DFT results

rhombohedral GaTe (gallium telluride) (R-3m)
functional: r2SCAN+rVV10
averaged Ga self-IFC: 133 N/m
averaged Te self-IFC: 109 N/m